{"formula": "trigonal Hf3NbGa2N2", "sg": "P3m1", "xc": "SevenNet-0 (machine-learned potential)", "unit cell volume [Å³]": 123.3, "number of atoms in the cell": 8}
{"formula": "Sc3Cu2Al", "sg": "P4/mmm", "xc": "PET-OMat-S (machine-learned potential)", "cell volume [Å³]": 107.8, "number of formula units Z": 1}
{"formula": "hexagonal ReMnB4", "sg": "P-6m2", "xc": "r2SCAN meta-GGA", "unit cell volume [Å³]": 50.82, "number of atoms in the cell": 6}
{"formula": "orthorhombic Sr2Sc2O5", "sg": "Pnma", "xc": "r2SCAN meta-GGA", "unit cell volume (36 atoms) [Å³]": 536.4}
{"formula": "hexagonal Nb2VN3", "sg": "P-6m2", "xc": "PET-OMAD-S (machine-learned potential)", "cell volume V (Z = 1) [Å³]": 59.73, "volume per atom [Å³]": 9.955}
{"formula": "hexagonal Fe4PtNi", "sg": "P6/mmm", "xc": "DFT (PBEsol)", "unit cell volume (Z = 1) [Å³]": 68.57, "volume per atom [Å³]": 11.43}
{"formula": "Fe2Co3Ag3", "sg": "Pmmm", "xc": "MACE-MPA-0 (machine-learned potential)", "unit cell volume [Å³]": 111.0, "number of atoms in the cell": 8}
{"formula": "orthorhombic manganese orthostannate (Mn2SnO4)", "sg": "Cmmm", "xc": "DFT (PBEsol)", "unit cell volume (14 atoms) [Å³]": 173.2, "volume per atom [Å³]": 12.37}